Calculated properties

With r2SCAN, we obtain for strontium copper tungstate (space group No. 87) a density of 6.94 g/cm³ and a cohesive energy of 5.76 eV/atom.
Calculations on K2BaO2 (space group No. 164) with r2SCAN+rVV10 yield a density of 3.96 g/cm³, an energy above competing phases of 40 meV/atom and a cohesive energy of 3.77 eV/atom.
With r2SCAN, we obtain for Y3Cu3Sb4 (space group No. 220) a density of 7.16 g/cm³, an energy above competing phases of 8 meV/atom and a cohesive energy of 4.25 eV/atom.
Calculations on AgCrOF2 (space group I4/mcm) with r2SCAN+rVV10 yield a density of 6.23 g/cm³, an energy above competing phases of 188 meV/atom and a cohesive energy of 4.30 eV/atom.
Calculations on Sr2Pb3F10 (space group No. 166) with r2SCAN+rVV10 yield a density of 6.57 g/cm³, an energy above competing phases of 8 meV/atom and a cohesive energy of 4.73 eV/atom.
Calculations on PbAuSe3 (space group No. 140) with r2SCAN+rVV10 yield a density of 8.48 g/cm³, an energy above competing phases of 104 meV/atom, a cohesive energy of 3.20 eV/atom and a states at Fermi level of 0.03 per eV per atom.
Calculations on UNb2B4 (space group No. 71) with PBEsol yield a density of 9.69 g/cm³ and a states at Fermi level of 0.54 per eV per atom.
Calculations on ZnZrF6 (space group R-3) with r2SCAN+U yield a density of 3.82 g/cm³.